## Ca(HSO4)2·2H2O [P-1]
r2SCAN+rVV10 results
unit cell volume (Z = 1): 211.7 Å³
volume per atom: 11.14 Å³

## LuSiGeNbO$_8$ [I$\bar{4}$m2, no. 119]
SevenNet-l3i5 (machine-learned potential) results
conventional cell volume: 277.3 Å³
number of formula units Z: 2

## Cs$_2$TiWN$_4$ [I$\bar{4}$, no. 82]
PBEsol0+SOC results
cell volume: 312.0 Å³
number of atoms in the cell: 16

## rock-salt SnSe [Fm-3m]
AM05 results
unit cell volume (Z = 4): 211.2 Å³